Simulation summary

[SevenNet-0 (machine-learned potential)] Cu2InAlSe3S (space group P1): unit cell volume = 182.5 Å³, number of atoms in the cell = 8, volume per atom = 22.81 Å³